Compound, Space group, Functional, Result
CoO(OH), P3m1, r2SCAN+rVV10, volume of the conventional unit cell 30.40 Å³; number of atoms in the cell 4
AlOF, Pmn2_1, GGA-PBE, cell volume V 66.12 Å³; number of atoms in the cell 6; volume per atom 11.02 Å³
SrPdP, Amm2, GGA-PBEsol, volume of the unit cell (Z = 2) 128.5 Å³
CoCu7, P2_1/m, MACE-MPA-0 (machine-learned potential), cell volume V 190.2 Å³; number of atoms in the cell 16
Ba7Br2Cl12, P-6, r2SCAN+rVV10, unit-cell volume 633.1 Å³; number of formula units Z 1; volume per atom 30.15 Å³
Hf2ZrCN, R3m, GGA-PBEsol, "volume of the unit cell (hexagonal axes, 15 atoms) 215.7 Å³"
In3AlAs4, R3m, GGA-PBEsol, "unit cell volume (hexagonal axes, 24 atoms) 642.7 Å³"
LiSbS2, P4/mmm, GGA-PBEsol, volume of the unit cell (4 atoms) 77.77 Å³; volume per atom 19.44 Å³
K2Ru4As3P, Amm2, GGA-PBEsol, unit cell volume 408.9 Å³; number of formula units Z 2; volume per atom 20.45 Å³
NiRu3Pt3, Pnma, r²SCAN, volume of the unit cell (28 atoms) 392.3 Å³
RuRhNiAl3, P4mm, MACE-MPA-0 (machine-learned potential), unit cell volume 78.54 Å³; number of atoms in the cell 6
Ga13Ge2, R-3m, PET-OMAD-S (machine-learned potential), unit cell volume (hexagonal axes) 1049 Å³; number of atoms in the cell 45; volume per atom 23.31 Å³
alamosite (PbSiO3), -, SevenNet-0 (machine-learned potential), cell volume 943.0 Å³; number of atoms in the cell 60
Co2Sn3, P6_3/mmc, MACE-MPA-0 (machine-learned potential), unit cell volume 188.3 Å³; number of formula units Z 2
Ga2IrO6, P321, r²SCAN, cell volume V 274.9 Å³; number of formula units Z 3
Al2PAs, P-4m2, PET-OMAD-S (machine-learned potential), unit cell volume (4 atoms) 86.50 Å³